Computed values

According to r2SCAN+rVV10, ThAgSnH (P3m1) has a density of 9.81 g/cm³, a cohesive energy of 4.27 eV/atom and a states at Fermi level of 0.026 per eV per atom.
According to GGA-PBE, Al$_4$Sb$_3$As (R3m) has a bulk modulus of 52 GPa.